Simulation summary

* KInO2 in R-3m, no. 166: GGA-PBEsol conventional cell volume (hexagonal axes) 202.8 Å³, number of atoms in the cell 12
* rubidium hydroxide (RbOH) in P31, no. 144: r²SCAN conventional cell volume 138.9 Å³, number of formula units Z 3, volume per atom 15.43 Å³